We ran DFT (r2SCAN) on MnRuGa₂ [Fm-3m] and found that its magnetic moment per atom is 0.87 μB per atom.